| crystal | space group | functional | result |
|---|---|---|---|
| RuY2Te | R-3m, #166 | HSE06 hybrid DFT | volume of the conventional unit cell (hexagonal axes, Z = 3) 310.6 Å³ |
| SrCaMgP2 | Cmc21 | r2SCAN+rVV10 | volume of the conventional unit cell 492.4 Å³; number of atoms in the cell 20 |